Simulation summary

Within r²SCAN with HSE06 band edges, a holmium atom occupying a lead lattice site in tetragonal PbTeO₃ (in the growth that favours it most) is found to have an E_form at the VBM (q = +1) of -1.28 eV, an E_form at the VBM (q = 0) of 1.94 eV and an E_form at the VBM (q = -1) of 5.25 eV.

The point defect Bi_{i} in kyawthuite (BiSbO4) (in the growth limit that most favours this defect) was studied in r²SCAN with HSE06 band edges (remark: further charges may be stable), where its E_form at the VBM (q = +5) equals -4.66 eV, its E_form at the VBM (q = +4) equals -3.85 eV, its E_form at the VBM (q = +3) equals -3.80 eV, its E_form at the VBM (q = +2) equals -0.59 eV and its E_form at the VBM (q = +1) equals 2.66 eV.

The point defect Va_{Ge} in Ag2MgGeS4 (I-4) (in the growth limit that most favours this defect) was studied in r²SCAN with HSE06 band edges, where its E_form at the VBM (q = +3) equals 2.09 eV, its E_form at the VBM (q = +2) equals 1.21 eV, its E_form at the VBM (q = +1) equals 2.04 eV, its E_form at the VBM (q = -1) equals 4.36 eV, its E_form at the VBM (q = -2) equals 5.03 eV and its E_form at the VBM (q = -3) equals 8.19 eV.

The point defect Va_{Zn} in AgCuZnSnTe4 (I-4) (in the growth limit that most favours this defect) was studied in r²SCAN+rVV10 with HSE06 band edges (remark: further charges may be stable), where its E_form at the VBM (q = -1) equals 1.17 eV and its E_form at the VBM (q = -2) equals 1.29 eV.